DFT results

We ran PET-OMat-S (machine-learned potential) on MgPbSnTe3 (No. 44) and found that its volume of the conventional unit cell (Z = 2) is 382.4 Å³. We ran r2SCAN on ClFH8N2 (No. 216) and found that its volume of the conventional unit cell is 370.2 Å³ and its number of formula units Z is 4. We ran r2SCAN+rVV10 on C14H13NO6Zn (P-1) and found that its volume of the conventional unit cell (Z = 2) is 649.6 Å³. When BrF5Hg (No. 15) is calculated with r2SCAN+rVV10, the volume of the conventional unit cell (Z = 4) is 384.4 Å³ and the volume per atom is 13.73 Å³. When As2SeTe2 (No. 166) is calculated with rVV10, the volume of the conventional unit cell (hexagonal axes, 15 atoms) is 418.5 Å³ and the volume per atom is 27.90 Å³. When Ge3Sc2Se3Te3 (No. 12) is calculated with MACE-MPA-0 (machine-learned potential), the volume of the conventional unit cell is 575.2 Å³ and the number of formula units Z is 2. When B4CrTaTi4 (No. 156) is calculated with HISS (remark: doubtful), the volume of the conventional unit cell is 136.0 Å³ and the number of formula units Z is 1. When arsenic(V) oxide (No. 43) is calculated with PBEsol, the volume of the conventional unit cell is 866.5 Å³ and the number of atoms in the cell is 56.